Computed values

Task: estimate the HSE06 result for Nb2Co2SiGe in P-4m2 (+1.2% uniaxial strain along [001]).
Answer: avg. transverse strain ε$_{T}$ -0.305 %

Q: What does r²SCAN give for TiCo$_{6}$Ge$_{6}$ in P6/mmm (under uniaxial strain of -1% in the [11$\bar{2}$0] direction)?
A: The avg. transverse strain ε$_{T}$ is 0.215 %.

Task: estimate the r²SCAN+D3(BJ) result for 1T-zirconium(IV) telluride (under uniaxial strain of +1% in the [11$\bar{2}$0] direction).
Answer: avg. transverse strain ε$_{T}$ -0.234 %

Task: estimate the HSE06 result for ordered MgSn$_{0.5}$Si$_{0.5}$N$_{2}$ in I$\bar{4}$2m (under uniaxial strain of +1% in the [001] direction).
Answer: avg. transverse strain ε$_{T}$ -0.305 %

Q: What does r²SCAN give for CoSc$_{2}$O in R$\bar{3}$m (under uniaxial strain of -3% in the [0001] direction)?
A: The avg. transverse strain ε$_{T}$ is 0.852 %.

Task: estimate the r²SCAN result for Zr$_{2}$RuGe$_{2}$ in P4/mbm (under uniaxial strain of -0.5% in the [110] direction).
Answer: avg. transverse strain ε$_{T}$ 0.134 %

Q: What does r²SCAN give for Cu$_{2}$ZnGeTe$_{4}$ in I$\bar{4}$2m (under uniaxial strain of -4.5% in the [110] direction)?
A: The avg. transverse strain ε$_{T}$ is 1.298 %.

Task: estimate the r²SCAN result for indium(II) telluride-I (under uniaxial strain of +0.8% in the [001] direction).
Answer: avg. transverse strain ε$_{T}$ -0.253 %

Task: estimate the HSE06 result for ordered Cd$_{0.5}$Zn$_{0.5}$GeAs$_{2}$ in I$\bar{4}$ (under uniaxial strain of +0.8% in the [001] direction).
Answer: avg. transverse strain ε$_{T}$ -0.264 %